[r²SCAN] orthorhombic CrPd4Pt3 (Immm, #71): Fermi-level DOS including spin-orbit effects = 1.30 per eV per atom
[r2SCAN with HSE06 band edges] monoclinic Ag2ZnIn2S5 (Cm, #8), vacant In site, 2a position (0.81, 0, 0.8), optimal growth conditions for forming this defect (remark: further charges may be stable): E_form (EF at midgap) = 1.92 eV
[r2SCAN with HSE06 band edges] monoclinic BiBO3 (P21/c, #14), substitutional Si on the B site: unpaired electron count at charge +1 = 0.00, unpaired electron count at charge 0 = 1, unpaired electron count at charge -1 = 0.00
[r²SCAN] orthorhombic Sc4In3Sn (Pmma, #51): absolute value of the spin moment μS at the Sc site (SOC included) = 0.46 μB, net μ_spin (SOC) = 2.46 μB per formula unit
[PET-OMat-S (machine-learned potential)] Cd3Be2Se4Te (R3m), +3% uniaxial strain along [0001], other dimensions held: E_strained − E_unstrained = 7.568 meV/atom, axial stress under uniaxial loading (tensile positive) = 3.043 GPa
[r²SCAN] TiNiPt6 (P4/mmm): Pt–Pt nearest-neighbor distance = 2.74 angstrom, nearest-neighbour bond length d(Ti–Pt) = 2.74 angstrom, nearest-neighbour bond length d(Ni–Pt) = 2.75 angstrom
[HSE06] La4PSb2As (Cmmm): electronic density of states near the Fermi level (within about 0.4 eV) = 0.078 states/eV per atom
[r²SCAN] tetragonal Y5Rh2In (I4/mcm, #140): nearest-neighbour bond length d(Y–Rh) = 2.87 angstrom, nearest-neighbour bond length d(Y–In) = 3.31 angstrom